Calculated properties

Within r2SCAN, Ca3Y2Si3O12 (Ia-3d) is found to have a unit cell volume (Z = 8) of 1974 Å³ and a volume per atom of 12.34 Å³.

Within r²SCAN+U, LiTi3O6 (Cm) is found to have a unit cell volume of 208.8 Å³ and a number of formula units Z of 2.

Mg2SnGeO6 (R3) was studied in LDA, where its unit cell volume (hexagonal axes) equals 306.8 Å³ and its number of atoms in the cell equals 30.

Within r²SCAN+rVV10, C3H20Cl2N2O5Pt (P-1) is found to have a unit cell volume of 603.9 Å³, a number of formula units Z of 2 and a volume per atom of 9.150 Å³.

KB2NbO6 (R-3) was studied in N12, where its unit cell volume (hexagonal axes) equals 378.0 Å³, its number of formula units Z equals 3 and its volume per atom equals 12.60 Å³.

Ta2Nb4C3 (Cm) was studied in SevenNet-0 (machine-learned potential), where its unit cell volume (18 atoms) equals 256.2 Å³.

Y2Cu3In (Cm) was studied in r2SCAN, where its unit cell volume (Z = 2) equals 233.8 Å³.

Y2Pt3PdSi2 (P3m1) was studied in PBEsol, where its unit cell volume equals 141.3 Å³ and its number of formula units Z equals 1.

LaVS4 (P2_1/c) was studied in r²SCAN+rVV10, where its unit cell volume (24 atoms) equals 482.9 Å³ and its volume per atom equals 20.12 Å³.

BaLiSn (P6_3/mmc) was studied in MACE-MPA-0 (machine-learned potential), where its unit cell volume equals 203.1 Å³ and its number of atoms in the cell equals 6.

In3AlAs4 (P3m1) was studied in HSE06, where its unit cell volume equals 216.2 Å³ and its number of formula units Z equals 1.

VHSeS (R3m) was studied in r²SCAN+rVV10, where its unit cell volume (hexagonal axes) equals 169.9 Å³ and its number of formula units Z equals 3.

Within PBE, NbMoN2 (R-3m) is found to have a unit cell volume (hexagonal axes) of 125.9 Å³ and a number of atoms in the cell of 12.

Within SevenNet-0 (machine-learned potential), Y2TaP3O (Immm) is found to have a unit cell volume of 283.6 Å³, a number of formula units Z of 2 and a volume per atom of 20.26 Å³.

Within PBEsol, HfTiNb2N4 (P2/m) is found to have a unit cell volume (8 atoms) of 83.44 Å³.

CsCuF4 (P-62m) was studied in HSE06, where its unit cell volume (18 atoms) equals 308.9 Å³.